Simulation summary

compound  symmetry  case  theory  remark  result
cubic PtSn2(110) on orthorhombic NdRhO3(100)  -  -  r2SCAN+rVV10  this method failed a lab check: work of separation  work of separation 1.30 J/m²
Hg2(AsO4)F  C2/c  S on F's site  r2SCAN with HSE06 band edges  further charges may be stable  0–0 transition energy for hole capture starting from charge state -1 1.16 eV; lattice relaxation energy for hole capture by the -1 charge state 0.45 eV; classical barrier height Eb for nonradiative h⁺ capture at q = -1 0.28 eV; luminescence peak if a centre of charge -1 captures a hole radiatively 0.71 eV